Computed values

Calculations on orthorhombic IrSiGe in Pmn21 with DFT-r2SCAN yield a calculated band gap of 0.0 eV.
Calculations on NiAuSn6 in R-3 with DFT-r2SCAN yield a mean Bader basin volume (Ni) of 15.5 Å³, a mean Bader basin volume (Au) of 25.7 Å³ and a mean Bader basin volume (Sn) of 25.1 Å³.
With r2SCAN+U, we obtain for CeSmO2Cl2 in P4mm a volume of 18 Å³/atom.
Calculations on tetragonal YNiGa5 in P4/mmm with DFT-r2SCAN yield a states at the Fermi level per eV per atom of its element (Y 4d) of 0.40, a states at the Fermi level per eV per atom of its element (Ni 3d) of 0.44, a states at the Fermi level per eV per atom of its element (Ga 4s) of 0.085 and a states at the Fermi level per eV per atom of its element (Ga 4p) of 0.24.